DFT results

According to OFR2, trigonal SrCaAu2Al2 in P-3m1 has a mean atomic volume of 23.1 Å3/atom.

At the r²SCAN+rVV10 level, a neutral Ag vacancy in Ag2CdSiSe4 in I-42m (Ag-rich) shows a formation energy of the unrelaxed defect of 0.83 eV.

When CaSiO3 (pseudo-wollastonite) is measured, the formation enthalpy is -1628.4 kJ/mol (298 K). At the DFT (r2SCAN) level, monoclinic monocalcium silicate in C2/c shows an E_f of -3.23 eV atom⁻¹.

At the DFT (r2SCAN) level, monoclinic Ag3Al5 in Cm shows an imaginary dielectric function ε_2 (interband only) at 3 eV of 11 and an imaginary dielectric function ε_2 (interband only) at 5 eV of 2.4.